Q: What does r²SCAN+rVV10 give for MgCs$_2$Cl$_4$ (Pnma, orthorhombic)?
A: The vibrational free energy F$_{vib}$ at T = 50 K is 22 meV atom⁻¹, the vibrational free energy F$_{vib}$ at T = 100 K is 14 meV atom⁻¹, the vibrational free energy F$_{vib}$ at T = 200 K is -17 meV atom⁻¹, the vibrational free energy F$_{vib}$ at T = 298 K is -59 meV atom⁻¹, the vibrational free energy F$_{vib}$ at T = 600 K is -230 meV atom⁻¹ and the vibrational free energy F$_{vib}$ at T = 1000 K is -516 meV atom⁻¹.

Task: estimate the MACE-MPA-0 (machine-learned potential) result for neutral Ni on the As site (Ni$_{\mathrm{As}}$) in NiZr$_2$AsP (P6$_3$/mmc, hexagonal) (supercell size: 30 atoms, reference: pure elements).
Answer: formation energy E$_f$ 2.37 eV

Task: estimate the r²SCAN+rVV10 result for ZnY$_3$Te (C2/m, monoclinic).
Answer: shear elastic modulus 35.1 GPa, E 88.3 GPa, Poisson ratio 0.26, crystallographic density D$_x$ 5.66 g/cc, hydrostatic bulk modulus 60.6 GPa and universal anisotropy 0.72

Task: estimate the DFT-r2SCAN result for BaSi2P2 (P42mc).
Answer: mean phonon frequency ⟨ω⟩ for Ba atoms 78 1/cm, mean phonon frequency ⟨ω⟩ for Si atoms 325 1/cm and mean phonon frequency ⟨ω⟩ for P atoms 264 1/cm

Task: estimate the DFT-r2SCAN result for OsKRbF$_6$ (P312, trigonal).
Answer: E_above_hull 55 meV atom⁻¹, cohesive energy E$_c$ 4.13 eV per atom, crystallographic density D$_x$ 3.89 g/cc and formation energy E$_f$ calculated with spin–orbit coupling (SOC) -2.481 eV per atom

Task: estimate the DFT-r2SCAN result for Co$_2$LaSi (R$\bar{3}$m, rhombohedral).
Answer: average volume per atom 18.6 Å³ per atom

Q: What does DFT-HSE06 give for NaGeN (P6$_3$mc, hexagonal)?
A: The average volume per atom is 14.1 Å³ per atom.

Task: estimate the DFT-r2SCAN result for Ir$_2$TaZr (Pmma, orthorhombic).
Answer: Bader partial charge averaged over Zr sites 1.58 e, Bader partial charge averaged over Ta sites 1.50 e and Bader partial charge averaged over Ir sites -1.54 e